## Mg2GaPN4 (Pmn21)
derived from AMSET without the carriers' screening of phonons (r²SCAN's bands fitted to HSE06's, with spin-orbit coupling), and from the phonons' Boltzmann equation (r²SCAN) results
peak figure of merit with electrons at 600 K for the lattice scaled from 300 K: 0.0078

## TlCuHfTe3 (Pnma)
derived from AMSET without the carriers' screening of phonons (r²SCAN's bands fitted to HSE06's, with spin-orbit coupling), and from the phonons' Boltzmann equation (r²SCAN+rVV10) results
peak figure of merit with electrons at 600 K for the lattice scaled from 300 K: 1.07

## MgAg<sub>2</sub>GeS<sub>4</sub> (I-4, #82)
derived from AMSET without the carriers' screening of phonons (r²SCAN's bands fitted to HSE06's, with spin-orbit coupling), and from the phonons' Boltzmann equation (r²SCAN) results
peak figure of merit with electrons at 600 K for the lattice scaled from 300 K: 0.484

## Mg3ZnTe4 (P-43m)
derived from AMSET without the carriers' screening of phonons (r²SCAN's bands fitted to HSE06's, with spin-orbit coupling), and from the phonons' Boltzmann equation (r²SCAN+rVV10) results
peak figure of merit with electrons at 600 K for the lattice scaled from 300 K: 0.076